{"formula": "CaMn2Bi2", "sg": "P-3m1, No. 164", "case": "temperature: 300, mass of: Bi, mass: 74.9", "xc": "Boltzmann equation in r²SCAN, with Bi's mass set to 74.9", "remark": "without scattering by spins", "average lattice thermal conductivity at 300 K (BTE, r2SCAN) with the atomic mass of one element changed [W/(m·K)]": 3.98, "phonon thermal conductivity κph in the highest-κ direction at 300 K, from the Boltzmann equation with r2SCAN and a modified mass for one element [W/(m·K)]": 4.00, "lowest directional κL at 300 K (r2SCAN, phonon BTE, mass of one element altered) [W/(m·K)]": 3.94, "ratio of maximum to minimum directional lattice thermal conductivity at 300 K from the Boltzmann transport equation with r2SCAN and an altered atomic mass for one element": 1.01, "isotopically pure average lattice thermal conductivity at 300 K (r2SCAN, BTE, one element's mass changed) [W/(m·K)]": 3.99, "r2SCAN phonon thermal conductivity in the a direction at 300 K from Boltzmann transport theory with one element's mass artificially altered [W/(m·K)]": 4.00}
{"formula": "BaSn2P2", "sg": "R-3m, No. 166", "case": "temperature: 300, mass of: P, mass: 75.0", "xc": "Boltzmann equation in r²SCAN+rVV10, with P's mass set to 75", "remark": "without scattering by electrons", "average lattice thermal conductivity at 300 K (BTE, r2SCAN) with the atomic mass of one element changed [W/(m·K)]": 3.86, "phonon thermal conductivity κph in the highest-κ direction at 300 K, from the Boltzmann equation with r2SCAN and a modified mass for one element [W/(m·K)]": 4.34, "lowest directional κL at 300 K (r2SCAN, phonon BTE, mass of one element altered) [W/(m·K)]": 2.88, "ratio of maximum to minimum directional lattice thermal conductivity at 300 K from the Boltzmann transport equation with r2SCAN and an altered atomic mass for one element": 1.51, "isotopically pure average lattice thermal conductivity at 300 K (r2SCAN, BTE, one element's mass changed) [W/(m·K)]": 3.90, "r2SCAN phonon thermal conductivity in the a direction at 300 K from Boltzmann transport theory with one element's mass artificially altered [W/(m·K)]": 4.34}
{"formula": "BeCdGe2P4", "sg": "I-4", "case": "temperature: 300, mass of: Be, mass: 111.0", "xc": "Boltzmann equation in r²SCAN, with Be's mass set to 111", "average lattice thermal conductivity at 300 K (BTE, r2SCAN) with the atomic mass of one element changed [W/(m·K)]": 18.69, "phonon thermal conductivity κph in the highest-κ direction at 300 K, from the Boltzmann equation with r2SCAN and a modified mass for one element [W/(m·K)]": 19.28, "lowest directional κL at 300 K (r2SCAN, phonon BTE, mass of one element altered) [W/(m·K)]": 17.53, "ratio of maximum to minimum directional lattice thermal conductivity at 300 K from the Boltzmann transport equation with r2SCAN and an altered atomic mass for one element": 1.10, "isotopically pure average lattice thermal conductivity at 300 K (r2SCAN, BTE, one element's mass changed) [W/(m·K)]": 19.53, "average frequency-normalised phonon broadening at 300 K from Boltzmann transport in r2SCAN with a modified mass for one element [%]": 0.50}
{"formula": "AgIn5Se8", "sg": "P-42m, No. 111", "case": "temperature: 300, mass of: Ag, mass: 54.0", "xc": "Boltzmann equation in r²SCAN+rVV10, with Ag's mass set to 54", "average lattice thermal conductivity at 300 K (BTE, r2SCAN) with the atomic mass of one element changed [W/(m·K)]": 2.20, "phonon thermal conductivity κph in the highest-κ direction at 300 K, from the Boltzmann equation with r2SCAN and a modified mass for one element [W/(m·K)]": 2.73, "lowest directional κL at 300 K (r2SCAN, phonon BTE, mass of one element altered) [W/(m·K)]": 1.12, "ratio of maximum to minimum directional lattice thermal conductivity at 300 K from the Boltzmann transport equation with r2SCAN and an altered atomic mass for one element": 2.44, "isotopically pure average lattice thermal conductivity at 300 K (r2SCAN, BTE, one element's mass changed) [W/(m·K)]": 2.22, "average frequency-normalised phonon broadening at 300 K from Boltzmann transport in r2SCAN with a modified mass for one element [%]": 1.89}